Simulation summary

InZr₄S₈ (No. 216) | r2SCAN | ⟨V_Bader⟩(In) 19.9 Å3 | ⟨V_Bader⟩(Zr) 13.2 Å3 | ⟨V_Bader⟩(S) 28.5 Å3
SrAl₂Te₄ (No. 66) | r2SCAN+rVV10 | ⟨V_Bader⟩(Sr) 21.5 Å3 | ⟨V_Bader⟩(Al) 8.0 Å3 | ⟨V_Bader⟩(Te) 47.7 Å3
AgPdV₂S₄ (No. 164) | r2SCAN | ⟨V_Bader⟩(Ag) 20.6 Å3 | ⟨V_Bader⟩(Pd) 20.1 Å3 | ⟨V_Bader⟩(V) 9.0 Å3 | ⟨V_Bader⟩(S) 18.6 Å3
ScAl₂B₂₈ (No. 1) | r2SCAN | ⟨V_Bader⟩(Sc) 10.2 Å3 | ⟨V_Bader⟩(Al) 5.1 Å3 | ⟨V_Bader⟩(B) 8.0 Å3
gamma-S | r2SCAN+rVV10 | ⟨V_Bader⟩(S) 25.5 Å3
VCoGa (No. 189) | r2SCAN | ⟨V_Bader⟩(V) 10.2 Å3 | ⟨V_Bader⟩(Co) 13.3 Å3 | ⟨V_Bader⟩(Ga) 13.4 Å3
Ca₂ScSbO₆ (No. 14) | r2SCAN | ⟨V_Bader⟩(Ca) 11.6 Å3 | ⟨V_Bader⟩(Sc) 8.2 Å3 | ⟨V_Bader⟩(Sb) 8.7 Å3 | ⟨V_Bader⟩(O) 13.6 Å3
C4H3KN2O4 (C2/c) | r2SCAN+rVV10 | ⟨V_Bader⟩(K) 20.2 Å3 | ⟨V_Bader⟩(C) 7.6 Å3 | ⟨V_Bader⟩(O) 16.2 Å3 | ⟨V_Bader⟩(N) 9.9 Å3 | ⟨V_Bader⟩(H) 6.4 Å3
Hf2Rh2BiAs (Pm) | r2SCAN | ⟨V_Bader⟩(Hf) 14.8 Å3 | ⟨V_Bader⟩(Rh) 21.1 Å3 | ⟨V_Bader⟩(Bi) 26.3 Å3 | ⟨V_Bader⟩(As) 22.2 Å3
CaIrZnIn (No. 36) | r2SCAN | ⟨V_Bader⟩(Ca) 13.9 Å3 | ⟨V_Bader⟩(Ir) 27.1 Å3 | ⟨V_Bader⟩(Zn) 17.7 Å3 | ⟨V_Bader⟩(In) 23.7 Å3
MgHfAgIn (No. 99) | r2SCAN | ⟨V_Bader⟩(Mg) 6.7 Å3 | ⟨V_Bader⟩(Hf) 17.7 Å3 | ⟨V_Bader⟩(Ag) 26.8 Å3 | ⟨V_Bader⟩(In) 29.4 Å3
C₁₂H₁₅Br₃ (No. 2) | r2SCAN+rVV10 | ⟨V_Bader⟩(C) 9.3 Å3 | ⟨V_Bader⟩(H) 6.1 Å3 | ⟨V_Bader⟩(Br) 35.8 Å3
Cu₃O₂F₂ (No. 14) | r2SCAN+U | ⟨V_Bader⟩(Cu) 10.1 Å3 | ⟨V_Bader⟩(O) 11.7 Å3 | ⟨V_Bader⟩(F) 13.1 Å3
LaRh6Sb4 (P-6m2) | r2SCAN | ⟨V_Bader⟩(La) 21.0 Å3 | ⟨V_Bader⟩(Rh) 18.0 Å3 | ⟨V_Bader⟩(Sb) 18.5 Å3
EuSn₃I₈ (No. 166) | r2SCAN+rVV10 | ⟨V_Bader⟩(Eu) 21.7 Å3 | ⟨V_Bader⟩(Sn) 25.3 Å3 | ⟨V_Bader⟩(I) 49.4 Å3
CrPt₅ (No. 189) | r2SCAN | ⟨V_Bader⟩(Cr) 9.7 Å3 | ⟨V_Bader⟩(Pt) 16.2 Å3